r2SCAN+rVV10 gives Rb2Cr2US6 (#12) a hole eff. mass (a direction) of 1.9 m_e and a hole effective mass along the b axis of 33 m_e.
HSE06 hybrid DFT gives KBi3O4Br2 (#38) a calculated smallest direct gap of 3.68 eV, a calculated energy gap including spin-orbit interaction of 2.83 eV and a calculated direct band gap with SOC of 3.29 eV.
r2SCAN meta-GGA predicts that HfTiZn2 (P4/mmm) has a principal EFG component Vzz at the Hf site of 2.60 ×10²¹ V/m², a quadrupole asymmetry parameter for hafnium of 0.00, an absolute value of eQV_zz/h at the hafnium nucleus of 212 MHz, a highest-frequency Hf NQR line of 45.4 MHz, a principal EFG component Vzz at the Ti site of 2.79 ×10²¹ V/m² and a quadrupole asymmetry parameter for titanium of 0.00.
r2SCAN meta-GGA predicts that Zr3PtAl3 (#63) has a ρλ product along the least favorable axis of 46.0 ×10⁻¹⁶ Ω m².